First-principles data

According to r2SCAN+U shifted to the HSE06 gap, BaCrUO6 (C2) has a calculated onset energy in excess of the band gap E_g of 0.19 eV, a direct absorption onset at α = 10 μm⁻¹ of 3.37 eV, an α at 589 nm (direct transitions only) of 0.00 per μm and a theoretical maximum power conversion efficiency of a 0.5 μm thick solar cell from direct absorption of 8.8 %. At the r2SCAN shifted to the HSE06 gap level, Li4YNp3S8 (R-3m) shows a calculated onset energy in excess of the band gap E_g of 0.07 eV, a direct absorption onset at α = 10 μm⁻¹ of 1.70 eV, an α at 589 nm (direct transitions only) of 25 per μm and a theoretical maximum power conversion efficiency of a 0.5 μm thick solar cell from direct absorption of 28.6 %. At the r2SCAN+U+rVV10 shifted to the HSE06 gap level, cesium hexachlorotungstate(V) (CsWCl6) (C2/c) shows a calculated onset energy in excess of the band gap E_g of 0.19 eV, a direct absorption onset at α = 10 μm⁻¹ of 2.62 eV, an α at 589 nm (direct transitions only) of 0.35 per μm and a theoretical maximum power conversion efficiency of a 0.5 μm thick solar cell from direct absorption of 16.1 %. At the r2SCAN+U+rVV10 shifted to the HSE06 gap level, NaTlCo2Cl8 (P-1) shows a calculated onset energy in excess of the band gap E_g of 0.04 eV, a direct absorption onset at α = 10 μm⁻¹ of 2.78 eV, an α at 589 nm (direct transitions only) of 0.00 per μm and a theoretical maximum power conversion efficiency of a 0.5 μm thick solar cell from direct absorption of 14.3 %. According to r2SCAN+rVV10 shifted to the HSE06 gap, Rb2CdPuS4 (P2/m) has a calculated onset energy in excess of the band gap E_g of 0.20 eV, a direct absorption onset at α = 10 μm⁻¹ of 1.87 eV, an α at 589 nm (direct transitions only) of 6.5 per μm and a theoretical maximum power conversion efficiency of a 0.5 μm thick solar cell from direct absorption of 26.4 %. According to r2SCAN+U shifted to the HSE06 gap, V4O5F7 (P1) has a calculated onset energy in excess of the band gap E_g of 0.10 eV, a direct absorption onset at α = 10 μm⁻¹ of 3.13 eV, an α at 589 nm (direct transitions only) of 0.00 per μm and a theoretical maximum power conversion efficiency of a 0.5 μm thick solar cell from direct absorption of 7.1 %. According to r2SCAN shifted to the HSE06 gap, Na3Tl3FeO8 (C2/m) has a calculated onset energy in excess of the band gap E_g of 0.85 eV, a direct absorption onset at α = 10 μm⁻¹ of 3.49 eV, an α at 589 nm (direct transitions only) of 0.00 per μm and a theoretical maximum power conversion efficiency of a 0.5 μm thick solar cell from direct absorption of 4.9 %. At the r2SCAN shifted to the HSE06 gap+SOC level, PbH4Se (Cmcm) shows a calculated onset energy in excess of the band gap E_g of 0.12 eV, a direct absorption onset at α = 10 μm⁻¹ of 2.35 eV, an α at 589 nm (direct transitions only) of 0.00 per μm and a theoretical maximum power conversion efficiency of a 0.5 μm thick solar cell from direct absorption of 15.8 %. At the r2SCAN+rVV10 shifted to the HSE06 gap level, CaLaAsTe (R3m) shows a calculated onset energy in excess of the band gap E_g of 0.68 eV, a direct absorption onset at α = 10 μm⁻¹ of 2.11 eV, an α at 589 nm (direct transitions only) of 10 per μm and a theoretical maximum power conversion efficiency of a 0.5 μm thick solar cell from direct absorption of 13.7 %. At the r2SCAN+U shifted to the HSE06 gap level, Gd3MoO7 (Pnma) shows a calculated onset energy in excess of the band gap E_g of 0.45 eV, a direct absorption onset at α = 10 μm⁻¹ of 3.84 eV, an α at 589 nm (direct transitions only) of 0.45 per μm and a theoretical maximum power conversion efficiency of a 0.5 μm thick solar cell from direct absorption of 12.8 %. According to r2SCAN+rVV10 shifted to the HSE06 gap, Tl2Ag2PuSe4 (C2/m) has a calculated onset energy in excess of the band gap E_g of 0.17 eV, a direct absorption onset at α = 10 μm⁻¹ of 1.28 eV, an α at 589 nm (direct transitions only) of 12 per μm and a theoretical maximum power conversion efficiency of a 0.5 μm thick solar cell from direct absorption of 25.0 %. According to r2SCAN+rVV10 shifted to the HSE06 gap, BaYMnTe4 (P21/m) has a calculated onset energy in excess of the band gap E_g of 0.00 eV, a direct absorption onset at α = 10 μm⁻¹ of 0.64 eV and a theoretical maximum power conversion efficiency of a 0.5 μm thick solar cell from direct absorption of 18.3 %.